{"formula": "AgCuAl2O4", "sg": "P-6m2", "xc": "r2SCAN", "volume of the conventional unit cell (Z = 1) [Å³]": 83.68}
{"formula": "Pd3S", "sg": "Cmcm", "xc": "r²SCAN+rVV10", "unit-cell volume [Å³]": 247.4, "number of formula units Z": 4, "volume per atom [Å³]": 15.46}
{"formula": "TaVSi2P2", "sg": "P4mm, no. 99", "xc": "vdW-DF3-opt1", "volume of the unit cell [Å³]": 84.74, "number of formula units Z": 1}
{"formula": "In2NSb", "sg": "P3m1, no. 156", "xc": "r2SCAN", "volume of the unit cell (Z = 2) [Å³]": 180.1, "volume per atom [Å³]": 22.51}